Computed values

We ran r2SCAN on the zirconium iridium germanide Zr6IrGe2 (No. 189) and found that its Zr–Ir nearest-neighbor distance is 2.67 angstrom and its Zr–Ge nearest-neighbor distance is 2.87 angstrom.